Task: estimate the PET-MAD-S 1.6 (machine-learned potential) result for Hg3Cd3SeTe5 [P3m1].
Answer: elastic modulus C44 9.53 GPa, Poisson's ratio νH in the Hill approximation 0.361, longitudinal acoustic velocity (polycrystalline average) 2.883 km/s, transverse elastic wave velocity in the polycrystal 1.344 km/s and Debye temperature derived from elastic moduli 138.6 K